PBEsol+DMFT gives Sc5RhAu4 (P4/mmm) an electronic heat capacity coefficient γ of 16.46 mJ/(mol K²).
PBEsol+DMFT predicts that TiAu2 (I4/mmm) has an electronic heat capacity coefficient γ of 6.753 mJ/(mol K²).
PBEsol+DMFT gives Ti6HfAl (P-6m2) (biaxially strained by +1% in the (0001) plane) an electronic heat capacity coefficient γ of 22.168 mJ/(mol K²).
PBEsol+DMFT gives MnCo2Al2Ga2 (Fmm2) an electronic heat capacity coefficient γ of 39.361 mJ/(mol K²).